First-principles data

Compound	Theory	Remark	Separation work [J/m2]
ZrTe (10-11) (P-6m2)/InSe (0001) (P6_3/mmc)	r2SCAN+rVV10	this method failed a lab check: work of separation	1.30